{"formula": "Sr2ZnAs2", "sg": "Ibam, no. 72", "xc": "r2SCAN+rVV10", "remark": "without LO-TO splitting", "highest zone-center phonon frequency [cm⁻¹]": 212}
{"formula": "Ti3SeCl7", "sg": "P3", "xc": "r2SCAN+U+rVV10", "remark": "without LO-TO splitting", "highest zone-center phonon frequency [cm⁻¹]": 363}
{"formula": "C20H20S2", "sg": "P-1, no. 2", "xc": "PET-MAD-S 1.6+D3(BJ) (machine-learned potential)", "remark": "without LO-TO splitting", "highest zone-center phonon frequency [cm⁻¹]": 3166}
{"formula": "AsSCl", "sg": "P3m1, no. 156", "xc": "HSE06+D3(BJ)", "remark": "without LO-TO splitting", "highest zone-center phonon frequency [cm⁻¹]": 367}
{"formula": "ScInS2", "sg": "P63/mmc", "case": "-4.5% biaxial strain in the (0001) plane, other dimensions held", "xc": "r2SCAN meta-GGA", "remark": "without LO-TO splitting", "highest zone-center phonon frequency [cm⁻¹]": 403}
{"formula": "AgAuCuSbSe4", "sg": "P222, no. 16", "xc": "DFT (PBEsol)", "remark": "without LO-TO splitting", "highest zone-center phonon frequency [cm⁻¹]": 177}
{"formula": "TiPt2S2Se4", "sg": "P3m1, no. 156", "case": "under 4 GPa pressure", "xc": "rVV10", "remark": "without LO-TO splitting", "highest zone-center phonon frequency [cm⁻¹]": 316}
{"formula": "B3PAsSb", "sg": "Imm2, no. 44", "xc": "PET-OMat-S (machine-learned potential)", "remark": "without LO-TO splitting", "highest zone-center phonon frequency [cm⁻¹]": 703}
{"formula": "Y2Fe2CSi2", "sg": "C2/m, no. 12", "case": "under 1.5 GPa pressure", "xc": "HSE06 hybrid DFT", "remark": "without LO-TO splitting", "highest zone-center phonon frequency [cm⁻¹]": 855}
{"formula": "Ti2MoSn", "sg": "Cmcm, no. 63", "xc": "PET-OMat-S (machine-learned potential)", "remark": "without LO-TO splitting", "highest zone-center phonon frequency [cm⁻¹]": 295}
{"formula": "CuSiO3", "sg": "Pmma", "case": "+3% uniaxial strain along [010]", "xc": "rVV10", "remark": "not the ground state; without LO-TO splitting", "highest zone-center phonon frequency [cm⁻¹]": 1018}
{"formula": "Ni6In2N", "sg": "Fm-3m, no. 225", "xc": "HSE06 hybrid DFT", "remark": "without LO-TO splitting", "highest zone-center phonon frequency [cm⁻¹]": 559}